When Hg4O4Si in I41/a, No. 88 is calculated with r2SCAN+rVV10, the magnetic moment per formula unit is 0.00 μB.